DFT results

According to the study of a defect (r²SCAN, against HSE06's band edges), the Pb_Y defect in O6Sc3Y (space group #206) has a mid-gap defect formation energy in the most favourable chemical-potential limit of 1.05 eV. At the the study of a defect (r²SCAN+rVV10, against HSE06's band edges) level, B on Si's site in Ba3SiO (space group Pnma) shows a mid-gap defect formation energy in the most favourable chemical-potential limit of 2.05 eV and a defect formation energy at mid-gap on the lowest-energy site under the most favorable growth conditions of 2.05 eV. According to the study of a defect (r²SCAN, against HSE06's band edges), interstitial O in stannite Cu2HgSnSe4 (space group I-42m) has a mid-gap defect formation energy in the most favourable chemical-potential limit of 2.40 eV and a ΔEf of the interstitial (EF at mid-gap, μ of the pure element) of -0.13 eV. According to the study of a defect (r²SCAN, against HSE06's band edges, with one trapped carrier's self-interaction removed), the As_Se defect in Al2BeCu2S6Se4Zn5 (space group #21) has a mid-gap defect formation energy in the most favourable chemical-potential limit of 0.54 eV. According to the study of a defect (r²SCAN, against HSE06's band edges), the H_i defect in InLi13Nb14O28 (space group #146) has a mid-gap defect formation energy in the most favourable chemical-potential limit of 1.83 eV. At the the study of a defect (r²SCAN, against HSE06's band edges) level, the Au_i defect in Ga5Lu3O12 (space group #230) shows a mid-gap defect formation energy in the most favourable chemical-potential limit of 5.58 eV and a ΔEf of the interstitial (EF at mid-gap, μ of the pure element) of 5.58 eV. According to the study of a defect (r²SCAN+rVV10, against HSE06's band edges), the Sn_Sc defect in GeSc2Te4 (space group #12) has a mid-gap defect formation energy in the most favourable chemical-potential limit of 0.23 eV and a defect formation energy at mid-gap on the lowest-energy site under the most favorable growth conditions of 0.23 eV.